Computed values

When rock salt BeS is calculated with DFT (r2SCAN), the unit cell volume is 99.40 Å³ and the number of atoms in the cell is 8.
We ran DFT (r2SCAN) on CsLuNb6Cl18 (No. 163) and found that its cell volume V (52 atoms) is 1297 Å³.
When GdPt3B (P4mm) is calculated with DFT (r2SCAN), the cell volume (Z = 1) is 79.95 Å³.
We ran vdW-DF on ZnO (P63/mmc) and found that its volume of the conventional unit cell is 62.17 Å³ and its number of formula units Z is 2.
We ran SevenNet-l3i5 (machine-learned potential) on SnO (No. 189) and found that its cell volume V is 98.75 Å³, its number of formula units Z is 3 and its volume per atom is 16.46 Å³.
When Ti3Mo4C7 (R-3m) is calculated with DFT (r2SCAN), the unit cell volume (hexagonal axes, Z = 3) is 426.3 Å³.
We ran DFT (PBE) on CuCdS2 (No. 115) and found that its volume of the unit cell is 86.45 Å³, its number of formula units Z is 1 and its volume per atom is 21.61 Å³.
We ran TM on tetragonal SiS2 (I-42d) and found that its unit-cell volume (12 atoms) is 255.8 Å³.
We ran DFT (r2SCAN) on In3O4 (No. 227) and found that its unit cell volume (Z = 8) is 795.2 Å³ and its volume per atom is 14.20 Å³.
When LaAlCl6 (Fm-3m) is calculated with PET-MAD-S 1.6 (machine-learned potential), the unit cell volume (32 atoms) is 1060 Å³.
When hcp Ho is calculated with optB88-vdW, the volume of the conventional unit cell is 60.60 Å³, the number of atoms in the cell is 2 and the volume per atom is 30.30 Å³.
When Mg2ZnCdTe4 (No. 82) is calculated with MACE-MPA-0 (machine-learned potential), the unit cell volume is 541.5 Å³ and the number of formula units Z is 2.
We ran DFT (PBE) on NbZrCrN3 (No. 156) and found that its unit cell volume is 63.33 Å³ and its number of formula units Z is 1.
We ran hybrid DFT (HSE06) on CaMg2V2O8 (R3m) and found that its unit cell volume (hexagonal axes, 39 atoms) is 463.5 Å³.
When Rh3Sb2As2 (No. 14) is calculated with DFT (r2SCAN), the unit cell volume (Z = 2) is 268.9 Å³ and the volume per atom is 19.21 Å³.
We ran r²SCAN+rVV10 on Pb2SnCl6 (No. 189) and found that its unit cell volume is 221.5 Å³, its number of formula units Z is 1 and its volume per atom is 24.61 Å³.
We ran DFT (LDA) on SnTe (P63/mmc) and found that its unit cell volume is 150.8 Å³ and its number of formula units Z is 2.
When AlVO4 (No. 2) is calculated with DFT (r2SCAN), the volume of the unit cell (36 atoms) is 424.4 Å³ and the volume per atom is 11.79 Å³.
When AgMn(SeO3)2 (No. 14) is calculated with DFT (r2SCAN), the unit cell volume (Z = 2) is 262.0 Å³.
We ran DFT (r2SCAN) on ZrPdTe4 (P-3m1) and found that its cell volume (6 atoms) is 175.5 Å³.
We ran DFT (r2SCAN) on Ti4SiN2S (No. 187) and found that its unit cell volume (Z = 1) is 98.24 Å³.
When Sc3NiSi3 (No. 12) is calculated with MACE-MPA-0 (machine-learned potential), the cell volume V is 468.4 Å³ and the number of formula units Z is 4.
We ran DFT (PBEsol) on In4GaAlP6 (No. 8) and found that its unit cell volume (Z = 2) is 565.6 Å³ and its volume per atom is 23.57 Å³.
We ran rev-vdW-DF2 on GaBrCl (No. 12) and found that its unit cell volume (12 atoms) is 357.6 Å³.